Computed values

crystal	space group	method	result
tetragonal La$_{4}$HfN$_{5}$	I4	r2SCAN meta-GGA	unit-cell volume 342.8 Å³; number of formula units Z 2
tetragonal Hg$_{2}$SnGeP$_{4}$	I$\bar{4}$	SCAN+rVV10	volume of the unit cell 374.6 Å³; number of atoms in the cell 16
trigonal Ti$_{11}$CrGa$_{6}$	P$\bar{3}$1m	r2SCAN meta-GGA	volume of the conventional unit cell 284.4 Å³; number of formula units Z 1
rhombohedral Sc$_{2}$MnNi$_{3}$	R$\bar{3}$m	r2SCAN meta-GGA	unit cell volume (hexagonal axes, Z = 3) 255.2 Å³
Ba4Nb2O9	P-3c1	r2SCAN meta-GGA	unit cell volume (Z = 2) 517.8 Å³
orthorhombic CoAuAg$_{2}$	Pmm2	optB88-vdW	volume of the unit cell (Z = 1) 64.72 Å³
stannite silver zinc tin sulfide	-	CAM-B3LYP	cell volume 376.9 Å³; number of formula units Z 2
monoclinic Sc$_{2}$Fe$_{2}$GeSiC	Cm	r2SCAN meta-GGA	volume of the conventional unit cell 201.2 Å³; number of atoms in the cell 14